compound & symmetry & functional & result \\
\hline
TiTa14Cr & Cmmm & r2SCAN meta-GGA & Ti spin moment magnitude (with SOC) 0.81 Bohr magnetons; Cr spin moment magnitude (with SOC) 2.44 Bohr magnetons; net spin magnetic moment including spin–orbit interaction 0.21 μB per formula unit \\
P3TeO9 & Cc & r2SCAN meta-GGA & Te spin moment magnitude (with SOC) 0.19 Bohr magnetons; net spin magnetic moment including spin–orbit interaction 0.99 μB per formula unit \\
Rb2PbCuF6 & I4/m & r2SCAN meta-GGA & Cu spin moment magnitude (with SOC) 0.75 Bohr magnetons \\
Ta3Cr & P4/mmm & r2SCAN meta-GGA & Cr spin moment magnitude (with SOC) 0.75 Bohr magnetons \\
PaHSI & R3m & r2SCAN+rVV10 & Pa spin moment magnitude (with SOC) 0.68 Bohr magnetons; net spin magnetic moment including spin–orbit interaction 0.94 μB per formula unit \\
Pa2YNa3Te6 & C2/m & r2SCAN+rVV10 & Pa spin moment magnitude (with SOC) 1.31 Bohr magnetons \\
SnNi8Fe2 & C2/m & r2SCAN meta-GGA & Fe spin moment magnitude (with SOC) 3.10 Bohr magnetons; net spin magnetic moment including spin–orbit interaction 10.24 μB per formula unit \\
FeHfSi & Pnma & r2SCAN meta-GGA & Fe spin moment magnitude (with SOC) 2.25 Bohr magnetons; net spin magnetic moment including spin–orbit interaction 2.01 μB per formula unit \\
TaGdRa2O6 & Fm-3m & r2SCAN meta-GGA & Gd spin moment magnitude (with SOC) 6.81 Bohr magnetons; net spin magnetic moment including spin–orbit interaction 6.97 μB per formula unit \\
PtMgGd & P-62m & r2SCAN meta-GGA & Gd spin moment magnitude (with SOC) 7.12 Bohr magnetons; net spin magnetic moment including spin–orbit interaction 7.47 μB per formula unit \\
PtFeZr4 & P4/mcc & r2SCAN meta-GGA & Fe spin moment magnitude (with SOC) 2.17 Bohr magnetons; net spin magnetic moment including spin–orbit interaction 1.52 μB per formula unit \\
PaV(PO4)2 & P-3m1 & r2SCAN+U & Pa spin moment magnitude (with SOC) 0.88 Bohr magnetons; V spin moment magnitude (with SOC) 2.20 Bohr magnetons \\